We ran r2SCAN+U on CrO (Cccm, orthorhombic) (300 K) and found that its frequency at which the normalised accumulated lattice thermal conductivity for 100 nm crystallites reaches 50% is 128 cm-1 and its frequency at which the normalised accumulated lattice thermal conductivity for 100 nm crystallites reaches 90% is 260 cm-1.